Ca4Cu3Al (Pmm2) | r²SCAN | bare plasma frequency ωpl: 3.95 eV | r.m.s. Fermi speed: 4.87 ×10⁵ m/s | bulk resistivity × electron mean free path: 16.8 ×10⁻¹⁶ Ω m² | minimum unscreened plasma frequency: 2.98 eV | max. plasma freq.: 4.74 eV | ρ × λ (best axis): 12.0 ×10⁻¹⁶ Ω m²
K3VO3S (P2_1/m), substitutional N impurity at the O site, 2e Wyckoff site, (x, y, z) = (0.69, 0.25, 0.52) | r2SCAN with HSE06 band edges (remark: further charges may be stable) | PL FWHM (300 K, electron capture, initial charge 0): 0.64 eV
Ca2Co intermetallic (Pnma) | r2SCAN+rVV10 | electric field gradient Vzz at Co: -3.00 ×10²¹ V/m² | EFG asymmetry (Co): 0.44 | Co quadrupolar coupling magnitude: 30.5 MHz | highest nuclear quadrupole resonance frequency of cobalt: 6.41 MHz
lead cadmium zinc selenide PbCd2ZnSe4 (Pm) | BEEF-vdW | ΔEf: -0.5 eV per atom
Ni3InAl2 (P4/mmm) | r²SCAN | bulk modulus K: 159 GPa
ordered Sc0.5Ga0.5N (Cm), +2% strain along [010], no Poisson relaxation | GGA-PBEsol | energy relative to the unstrained structure: 4.001 meV/atom | uniaxial stress σ (positive in tension): 5.101 GPa
vanadium zinc germanide V12Zn3Ge (Pmmm) | r²SCAN | 3d orbital population per V atom (occupied states): 4.0 | centroid of the occupied V 3d PDOS (EF = 0): -1.50 eV | 3d orbital population per Zn atom (occupied states): 9.9 | centroid of the occupied Zn 3d PDOS (EF = 0): -7.27 eV | 4s orbital population per Ge atom (occupied states): 1.4 | centroid of the occupied Ge 4s PDOS (EF = 0): -9.71 eV
cesium palladium sulfide Cs2PdS2 (Cmc2_1), (100) biaxial strain, ε∥ = -3.6%, ε⊥ = 0 | PET-OMat-S (machine-learned potential) | energy relative to the unstrained structure: 17.79 meV/atom | average of the two in-plane principal stresses (tension taken as positive): -2.806 GPa
NdPO4 (P2_1/c) | r²SCAN (remark: 4f levels left out) | E above hull: 0.0 meV/atom | mass per unit volume: 5.39 g/cm³ [observed: density = 5.43 g/cm³ (monazite, natural mineral, calculated from cell)]
palladium aluminum silicide Pd5AlSi (P4/mmm) | r²SCAN | a-axis plasma energy: 5.0 eV | c-axis plasma frequency: 5.6 eV
LuWO4Cl (P-1) | r²SCAN | one-dimensional r.m.s. amplitude of vibration of lutetium atoms at 298 K: 0.082 Å | one-dimensional r.m.s. amplitude of vibration of tungsten atoms at 298 K: 0.079 Å | one-dimensional r.m.s. amplitude of vibration of oxygen atoms at 298 K: 0.114 Å | one-dimensional r.m.s. amplitude of vibration of chlorine atoms at 298 K: 0.123 Å
magnesium manganese vanadium fluoride MgMnVF6 (P4_2nm) | r2SCAN+U | 11 component of the elastic stiffness tensor in Voigt notation: 122 GPa | 12 component of the elastic stiffness tensor in Voigt notation: 96.8 GPa | 13 component of the elastic stiffness tensor in Voigt notation: 76.9 GPa | 33 component of the elastic stiffness tensor in Voigt notation: 179 GPa | 44 component of the elastic stiffness tensor in Voigt notation: 34.4 GPa | 66 component of the elastic stiffness tensor in Voigt notation: 89.0 GPa